First-principles data

[r2SCAN+rVV10] CsTl2BS3 (P21/m): cell volume (Z = 2) = 385.1 Å³